compound & space group & theory & result \\
\hline
monoclinic Ba₂BiPaS₆ & C2/m, no. 12 & r²SCAN+rVV10 & unit-cell volume 565.0 Å³; number of atoms in the cell 20 \\
NaScTe2 & P63/mmc & LDA & unit-cell volume 217.7 Å³; number of formula units Z 2 \\
AuSe2 & P21/m & r²SCAN+rVV10 & unit-cell volume 274.3 Å³; number of atoms in the cell 12 \\
monoclinic PbGeBr₄ & P2/m, no. 10 & r²SCAN+rVV10+SOC & unit-cell volume 191.7 Å³; number of formula units Z 1 \\
tetragonal W₃Mo & P4₂/mmc, no. 131 & EAM (force field) & unit-cell volume (8 atoms) 132.7 Å³; volume per atom 16.58 Å³ \\
trigonal GeSi₃ & P3m1, no. 156 & LDA & unit-cell volume 81.75 Å³; number of atoms in the cell 4 \\
SnZrSiO6 & P2 & SevenNet-l3i5 (machine-learned potential) & unit-cell volume 188.0 Å³; number of formula units Z 1; volume per atom 20.89 Å³ \\
tetragonal BaTh₃RuS₃ & P4/mmm, no. 123 & r²SCAN+rVV10 & unit-cell volume 204.2 Å³; number of formula units Z 1 \\
orthorhombic HgZn₃S₄ & Pmn2₁, no. 31 & HSE06 & unit-cell volume 340.8 Å³; number of atoms in the cell 16 \\
monoclinic AuInSn₃ & Cc, no. 9 & PBE & unit-cell volume (Z = 4) 523.3 Å³ \\
trigonal Lu₂CBr₂ & P-3m1, no. 164 & r²SCAN+rVV10 & unit-cell volume (Z = 1) 109.9 Å³ \\
SrPdAu4 & P-6m2 & optB86b-vdW & unit-cell volume 123.9 Å³; number of atoms in the cell 6; volume per atom 20.64 Å³ \\
orthorhombic NbInSn & Cmcm, no. 63 & r2SCAN & unit-cell volume 249.5 Å³; number of formula units Z 4 \\
triclinic Pb₂HgS₂Se & P1, no. 1 & PBEsol & unit-cell volume (6 atoms) 155.7 Å³; volume per atom 25.94 Å³ \\
hexagonal NbCo & P6₃/mmc, no. 194 & SevenNet-l3i5 (machine-learned potential) & unit-cell volume (Z = 6) 170.6 Å³; volume per atom 14.21 Å³ \\
orthorhombic Sr₂Tl₅In & Amm2, no. 38 & r2SCAN & unit-cell volume 481.9 Å³; number of atoms in the cell 16 \\